Computed values

Crystal	Case	Functional	Intrinsic resistivity at 300 K [μΩ-cm]	experiment
tungsten (W)	-3% biaxial strain in the (001) plane, other dimensions held	DFT (r2SCAN)	4.2	unstrained W (Im-3m): resistivity 5.51 μΩ cm